Simulation summary

ordered Mg0.5Zn0.5Se (R3m) by r2SCAN and r2SCAN+rVV10 => largest electro-optic tensor element r_ij 1.88 pm/V, largest product of the cubed refractive index and the Pockels coefficient 23.1 pm/V, max. EO figure of merit n³r/ε_r (ε_r parallel to the field) 2.84 pm/V
Ba2In15Bi2 (R-3m) by r²SCAN => heat of formation -0.19 eV per atom
In2Ba3P4 (C2/c), T/K = 600 by r2SCAN+rVV10 => upper cut-off frequency enclosing 50% of the integrated spectral thermal conductivity κ(ω) 30 cm⁻¹, upper cut-off frequency enclosing 90% of the integrated spectral thermal conductivity κ(ω) 90 cm⁻¹
Rh6NiCr (P4/mmm) by r²SCAN => PDOS(E_F) of chromium 3d orbitals per eV per atom of Cr 0.62, PDOS(E_F) of nickel 3d orbitals per eV per atom of Ni 0.93, PDOS(E_F) of rhodium 4d orbitals per eV per atom of Rh 0.88
Ti2Co3NiAl6 (I4mm) by PET-OMAD-S (machine-learned potential) (remark: without LO-TO splitting) => ω_max(Γ) 380 cm⁻¹
MgCs2I3Br (Immm) by r2SCAN+rVV10 => m_e* 0.48 m0
La3Ni13B2 (P6/mmm) by r²SCAN (remark: the magnetic order is undecided) => magnetization M 0.00 Bohr magnetons per atom
CaLi2F4 (I422) by r2SCAN+rVV10 => cell volume per atom 10.8 Å^3/atom
thortveitite (scandium disilicate) (C2/m), point defect Va(Si) by r2SCAN with HSE06 band edges (remark: further charges may be stable) => charge-state transition level (-2/-4) referenced to the VBM 3.19 eV, charge-state transition level (-2/-4) under the CBM 3.20 eV
MgS/Hg0.25Zn0.75S0.875Te0.125 heterojunction, coherently strained to (001)-oriented ZnSe by HSE06 + spin-orbit coupling => E_c(second layer) - E_c(first layer) -1.18 eV, E_v(first layer) - E_v(second layer) -1.60 eV, calculated bandgap of the first layer 4.54 eV, calculated bandgap of the second layer 1.76 eV
rhombohedral GaGeTe(0001)/tetragonal MgF2(101) stack by r2SCAN+rVV10 with HSE06 band edges => E_v(film) - E_v(substrate) 5.90 eV, E_c(film) - E_c(substrate) -2.93 eV
NbHf2S5Te (Cm), uniaxial [100] strain of -1% by v2-sregTM => electronic density of states near the Fermi level (within about 0.2 eV) 0.383 states/eV per atom